Calculated properties

At the r2SCAN meta-GGA level, Ag2 As1 Cu1 O4 (space group P1) shows a highest polar longitudinal optical phonon frequency of 855 cm^-1.
According to PET-OMat-S+D3(BJ) (machine-learned potential), a freestanding sheet of Gd1 I1 S1 (space group Pmmn) (1L) has an energy of cleavage of 0.22 J/m2.
According to r2SCAN meta-GGA, Al2 C3 N6 (space group R-3c) (at a temperature of 300 K) has a median mean free path of heat carriers of 28 nm, a median velocity of the phonons responsible for heat conduction of 4.2 km/s and a median relaxation time of heat-carrying phonons of 5.5 ps.
According to r2SCAN meta-GGA, Ce1 Pd1 Se3 Y1 (space group Cmcm) has an avg. Bader charge (Ce) of 1.77 e, an avg. Bader charge (Y) of 1.91 e, an avg. Bader charge (Pd) of -0.30 e and an avg. Bader charge (Se) of -1.13 e.
According to DFT (PBEsol), Cd2 Hg2 Mg1 S5 (space group C2/m) has a volume of 19.7 A^3/atom.
According to r²SCAN with HSE06's shift, amorphous Ti51Nb39Si10 oxide (remark: a learned potential made the glass) has a theoretical Tauc gap of 4.140 eV and a refractive index n at λ = 633 nm of 2.202.
At the HSE06 + SOC level, CsGa3 (space group I-4m2) shows an electrical conductivity per relaxation time σ/τ of the undoped material at 300 K of 0.0013 ×10¹⁸ per Ω m s, an electrical conductivity per relaxation time σ/τ of the undoped material at 600 K of 0.25 ×10¹⁸ per Ω m s and an electrical conductivity per relaxation time σ/τ of the undoped material at 900 K of 1.7 ×10¹⁸ per Ω m s.
At the r2SCAN meta-GGA level, Ca2 Sn1 Sr1 Te4 (space group I4/mmm) shows a K0 of 39 GPa.
According to DFT (PBEsol), the (100) surface of Co2N (dicobalt nitride) (space group Pnnm) (slab thickness = 6.3 Å) has a mean nearest-neighbour distance of 1.832 angstrom, a slab thickness d between the centres of the outermost atoms of 5.179 angstrom and a minimum nearest-neighbour distance of 1.775 angstrom.
At the r2SCAN meta-GGA level, NbWMo2 (space group Immm) shows a ratio of absorption cross-section to particle volume for a small sphere suspended in water at wavelengths of 400 to 700 nm of 10 μm²/μm³ and a ratio of absorption cross-section to particle volume for a small sphere suspended in water at wavelengths of 700 to 1350 nm of 3.9 μm²/μm³.
At the r2SCAN meta-GGA level, Au3 In4 (space group C2/m) shows an ε1 at 633 nm of -11 and an imaginary part of the dielectric constant at a wavelength of 633 nm of 25.
According to r2SCAN meta-GGA, Ca2 Rh3 Zr1 (space group Cmmm) has a stiffness matrix element C11 of 153 GPa, a stiffness matrix element C12 of 72.8 GPa, a stiffness matrix element C13 of 66.5 GPa, a stiffness matrix element C22 of 157 GPa, a stiffness matrix element C23 of 69.1 GPa and a stiffness matrix element C33 of 141 GPa.